Computed values

* ZnWN2 [P63/mmc, no. 194], tungsten antisite on the zinc site (W_Zn), in equilibrium with the phases into which the crystal would decompose: r2SCAN with HSE06 band edges (remark: further charges may be stable) defect formation energy of the +3 charge state for EF at the valence band edge 3.14 eV, defect formation energy of the +2 charge state for EF at the valence band edge 2.59 eV, defect formation energy of the +1 charge state for EF at the valence band edge 2.61 eV, defect formation energy of the 0 charge state for EF at the valence band edge 3.51 eV, defect formation energy of the -1 charge state for EF at the valence band edge 4.36 eV
* Sr2ZnP2 [Ibam, no. 72], strontium vacancy defect (v_Sr), in the growth that favours it most: r2SCAN+rVV10 with HSE06 band edges defect formation energy of the +2 charge state for EF at the valence band edge 1.85 eV, defect formation energy of the +1 charge state for EF at the valence band edge 2.52 eV, defect formation energy of the 0 charge state for EF at the valence band edge 2.19 eV, defect formation energy of the -2 charge state for EF at the valence band edge 2.77 eV